Computed values

HSE06 + spin-orbit coupling gives n-type carriers in Ba(H₂PO₂)₂ (Ccce) a max. power factor/τ (Seebeck magnitude ≥ 100 μV/K, T = 600 K) of 10 ×10¹⁰ W/(m K² s).
r²SCAN + spin-orbit coupling predicts that hole carriers in Ag₂MgSnS₄ (P4̄2m) (remark: The undoped crystal's own electrons and holes change the coefficient by 10 μV/K or more up to 10¹⁹ per cm³ at 900 K, and the second set's often at heavier doping and lower temperature too. Those values hang on the gap, and on giving electrons and holes the same relaxation time. r2SCAN usually makes a gap too narrow. HSE06 gives these bands a gap of 1.58 eV) has a maximum S²σ/τ at 300 K of 16 ×10¹⁰ W/(m K² s), a maximum S²σ/τ at 600 K of 39 ×10¹⁰ W/(m K² s) and a maximum S²σ/τ at 900 K of 52 ×10¹⁰ W/(m K² s).
HSE06 + spin-orbit coupling gives hole carriers in YS₂ (C2/m) a maximum S²σ/τ at 300 K of 11 ×10¹⁰ W/(m K² s), a maximum S²σ/τ at 600 K of 35 ×10¹⁰ W/(m K² s) and a maximum S²σ/τ at 900 K of 58 ×10¹⁰ W/(m K² s).
r²SCAN + spin-orbit coupling gives n-type carriers in Ba₃In₂O₅Cl₂ (I4/mmm) a maximum S²σ/τ at 300 K of 2.8 ×10¹⁰ W/(m K² s), a maximum S²σ/τ at 600 K of 7.6 ×10¹⁰ W/(m K² s) and a maximum S²σ/τ at 900 K of 12 ×10¹⁰ W/(m K² s).
r²SCAN + spin-orbit coupling predicts that hole carriers in alpha-PbO2-type MgF₂ (remark: The holes are so heavy that they may hop rather than move in bands, which the calculation assumes) has a maximum S²σ/τ at 300 K of 20 ×10¹⁰ W/(m K² s), a maximum S²σ/τ at 600 K of 26 ×10¹⁰ W/(m K² s) and a maximum S²σ/τ at 900 K of 28 ×10¹⁰ W/(m K² s).
HSE06 + spin-orbit coupling predicts that holes in CsPb(CO3)F (P-6m2) has a maximum S²σ/τ at 300 K of 9.3 ×10¹⁰ W/(m K² s), a maximum S²σ/τ at 600 K of 26 ×10¹⁰ W/(m K² s) and a maximum S²σ/τ at 900 K of 40 ×10¹⁰ W/(m K² s).
r²SCAN + spin-orbit coupling predicts that n-type carriers in Ag₂CdGeTe₄ (I4̄) (remark: The undoped crystal's own electrons and holes change the coefficient by 10 μV/K or more up to 10¹⁸ per cm³ at 600 K and up to 10¹⁹ at 900 K, and the second set's often at heavier doping and lower temperature too. Those values hang on the gap, and on giving electrons and holes the same relaxation time. r2SCAN usually makes a gap too narrow. HSE06 gives these bands a gap of 0.61 eV) has a max. power factor/τ (Seebeck magnitude ≥ 100 μV/K, T = 300 K) of 3.9 ×10¹⁰ W/(m K² s).
r²SCAN + spin-orbit coupling predicts that hole carriers in Ca₄GeSi (R3̄m) (remark: The undoped crystal's own electrons and holes change the coefficient by 10 μV/K or more up to 10¹⁹ per cm³ at 600 K and up to 10²⁰ at 900 K, and the second set's often at heavier doping and lower temperature too. Those values, of which some even have their sign reversed, hang on the gap, and on giving electrons and holes the same relaxation time. r2SCAN usually makes a gap too narrow) has a maximum S²σ/τ at 300 K of 42 ×10¹⁰ W/(m K² s), a maximum S²σ/τ at 600 K of 51 ×10¹⁰ W/(m K² s) and a maximum S²σ/τ at 900 K of 56 ×10¹⁰ W/(m K² s).